With PBEsol+DMFT, we obtain for tetragonal SnV2 in I4/mmm (+2% biaxial strain in the (100) plane) a γ of 6.006 mJ/(mol K²).

Calculations on trigonal Nb2Se4Te2Zr in P-3m1 with PBEsol+DMFT yield a γ of 15.768 mJ/(mol K²).

With PBEsol+DMFT, we obtain for tetragonal CoRh in P4/nmm a γ of 20.16 mJ/(mol K²).

Calculations on the (110) surface of MgTaRu2 in Fm-3m (6.6 Å film) with PBEsol+DMFT yield a γ of 7.648 mJ/(mol K²).

Calculations on triclinic F5O2Pd in P1 (-2.4% uniaxial strain along [001]) with PBEsol+DMFT yield a γ of 34.208 mJ/(mol K²).

Calculations on a tetragonal COTi4(110) slab in I4_1md (4.9 Å film) with PBEsol+DMFT yield a γ of 25.434 mJ/(mol K²).

With PBEsol+DMFT, we obtain for WPd3 in I4/mmm (at 5 GPa) a γ of 7.008 mJ/(mol K²).

Calculations on orthorhombic Co2SiZn in Cmmm with PBEsol+DMFT yield a γ of 7.740 mJ/(mol K²).

With PBEsol+DMFT, we obtain for Co2C in Pnnm a γ of 9.612 mJ/(mol K²).

Calculations on B1-MoN with PBEsol+DMFT yield a γ of 4.920 mJ/(mol K²).

With PBEsol+DMFT, we obtain for triclinic Nb2Si6Ta in P1 a γ of 8.271 mJ/(mol K²).

With PBEsol+DMFT, we obtain for tetragonal CaNi4P2Si in P4/mmm a γ of 11.544 mJ/(mol K²).

Calculations on monoclinic Co2Cu5Ni5 in C2/m (on the lattice of Co2Pt5Ni5) with PBEsol+DMFT yield a γ of 255.6 mJ/(mol K²).

With PBEsol+DMFT, we obtain for monoclinic SnTi2Zn in C2/m a γ of 10.088 mJ/(mol K²).

Calculations on Y5Ti3N8 in R-3m with PBEsol+DMFT yield a γ of 13.57 mJ/(mol K²).

Calculations on cubic HfMgPd2 in Fm-3m (+2% biaxial strain in the (111) plane) with PBEsol+DMFT yield a γ of 5.700 mJ/(mol K²).